DFT results

We ran PET-OMAD-S (machine-learned potential) on Li12As2BiP (Imm2) and found that its cell volume (Z = 2) is 529.2 Å³.